{"formula": "elemental chromium", "sg": "Im-3m, No. 229", "xc": "DFT-r2SCAN", "permittivity at 633 nm (ε1)": 10, "permittivity at 633 nm (ε2)": 25}
{"formula": "Co2Ni3Si10", "sg": "I4/mmm, No. 139", "case": "Ge_Si (site 1 of 3), dopant: Ge, 10%", "xc": "PBEsol+DMFT", "largest lasting moment of a d shell in the paramagnet [μB]": 0.040, "largest instantaneous moment of a d shell [μB]": 1.288}
{"formula": "LaCuW2O8", "sg": "P-1, No. 2", "xc": "r2SCAN+SOC", "remark": "The undoped crystal's own electrons and holes change the coefficient by 10 μV/K or more up to 10¹⁸ per cm³ at 900 K, and the second set's often at heavier doping and lower temperature too. Those values hang on the gap, and on giving electrons and holes the same relaxation time. r2SCAN usually makes a gap too narrow. HSE06 gives these bands a gap of 2.64 eV", "undoped conductivity over relaxation time (best conducting, 900 K) [×10¹⁸ per Ω m s]": 0.0017, "undoped conductivity over relaxation time (second, 900 K) [×10¹⁸ per Ω m s]": 0.00088, "undoped conductivity over relaxation time (third, 900 K) [×10¹⁸ per Ω m s]": 0.00035}
{"formula": "Ti4Sb2P", "sg": "Pbam", "xc": "DFT-r2SCAN", "reflectance (450 nm) [%]": 42, "reflectance (550 nm) [%]": 48, "reflectance (633 nm) [%]": 49, "reflectance (650 nm) [%]": 49}
{"formula": "C9H13N4NdO9", "sg": "P-1, No. 2", "xc": "r2SCAN+rVV10", "distance to the next valence band [eV]": 0.50}
{"formula": "CsRb2CuCl5", "sg": "Ibam, No. 72", "xc": "r2SCAN+rVV10", "volume [Å³ per atom]": 30.4}
{"formula": "SrEuCdO2Cl2", "sg": "Cm", "xc": "DFT-r2SCAN", "formation energy [eV per atom]": -2.42}
{"formula": "Ra2OsH6", "sg": "Fm-3m, No. 225", "case": "189Os Mössbauer effect", "xc": "DFT-r2SCAN", "isomer shift against a source of ¹⁸⁹Ir (Os) [mm/s]": 0.44, "quadrupole coupling (Os) [mm/s]": 0.00}